According to r²SCAN+rVV10, C12H17ClN2OS in P-1, #2 has a unit cell volume (68 atoms) of 627.6 Å³.
According to BEEF-vdW, MoWNb2S4Se4 in Pmm2, #25 has a unit-cell volume of 258.5 Å³ and a number of formula units Z of 1.
According to LDA, Zn3TeSe2 in I2_12_12_1, #24 has a unit cell volume of 506.9 Å³ and a number of formula units Z of 4.
According to MACE-MPA-0 (machine-learned potential), WIr3Ni4 in I4/mmm, #139 has a unit cell volume (Z = 2) of 207.9 Å³.
According to r²SCAN+rVV10, anti-Th3P4-type Pr4Bi3 has a unit cell volume of 920.1 Å³, a number of formula units Z of 4 and a volume per atom of 32.86 Å³.
At the vdW-DF2 level, monoclinic LaPO4 shows a cell volume V of 328.1 Å³ and a number of formula units Z of 4.
At the PBEsol level, cubic SrZrO3 in Pm-3m, #221 shows a unit cell volume (5 atoms) of 70.77 Å³.
According to r²SCAN+rVV10, Rb2NpCl4F2 in C2/m, #12 has a cell volume (18 atoms) of 470.7 Å³.
At the PBEsol level, Zr3Ti3CoSeS in P-6 shows a unit cell volume of 146.1 Å³, a number of formula units Z of 1 and a volume per atom of 16.23 Å³.
According to PBEsol, CuZn2GaSe4 in R3m, #160 has a unit cell volume (hexagonal axes) of 535.2 Å³ and a number of formula units Z of 3.
At the r2SCAN level, EuGd2O4Cl in I-4m2 shows a cell volume V (Z = 2) of 294.6 Å³ and a volume per atom of 18.41 Å³.
According to PET-OMat-S (machine-learned potential), TiFeAs in P-62m, #189 has a unit cell volume (9 atoms) of 122.6 Å³.